Calculated properties

At the DFT-r2SCAN level, VMnAlC in P-3m1, trigonal shows an imaginary part of the dielectric constant due to interband transitions at 0.5 eV of 33, an imaginary part of the dielectric constant due to interband transitions at 0.75 eV of 28, an imaginary part of the dielectric constant due to interband transitions at 1 eV of 25, an imaginary part of the dielectric constant due to interband transitions at 1.25 eV of 26, an imaginary part of the dielectric constant due to interband transitions at 1.5 eV of 21 and an imaginary part of the dielectric constant due to interband transitions at 2 eV of 20.
At the r2SCAN+rVV10 shifted to the HSE06 gap level, InAt in Cmcm, orthorhombic shows a long-wavelength limit of the optical refractive index n∞ of 3.33, a clamped-ion dielectric permittivity ε(∞) of 11.1, a real part of the complex refractive index at 589 nm of 4.50, an optical birefringence (λ → ∞) of 0.249, an optical anisotropy Δn (589 nm) of 0.512 and an optical absorption edge at 1 μm⁻¹ (direct transitions only) of 1.15 eV.